First-principles data

We ran MACE-MPA-0+D3(BJ) (machine-learned potential) on a nanosheet of Hf2 S6 Zr1 (C2/m) (2 layers) and found that its energy of cleavage is 0.39 J m⁻².
When Sb1 Te2 Tl1 (R-3m) is calculated with r²SCAN, the mass density is 7.05 g/cc, the energy relative to competing phases is -24 meV/atom and the cohesive energy Ec is 2.54 eV/atom. In the lab, it shows a density of 7.26 g/cm³.
When ScTiAlB2 (Amm2) is calculated with phonons alone in r2SCAN, at 300 K, the electronic mean free path ℓ at T = 300 K calculated with r²SCAN is 7.3 nm.
When RbHS·H2O (Cmc2_1) is calculated with rev-vdW-DF2, the cell volume per atom is 16.5 Å^3/atom.
We ran PBEsol with the coupling to phonons on N4 Sc1 Ti3 (I4/mmm) and found that its Sommerfeld constant γ is 9.93 mJ/(mol K²).
We ran HSE on Br5 Na1 Te1 Y2 (Pm) and found that its calculated band gap Eg is 2.40 eV.
When a nanosheet of Cl4 Mg1 Zn1 (C2/m) (2 layers) is calculated with SevenNet-0+D3(BJ) (machine-learned potential), the energy of cleavage is 0.18 J m⁻².
When Pd6Al2B (P-62m) is calculated with r²SCAN, the B0 is 182 GPa.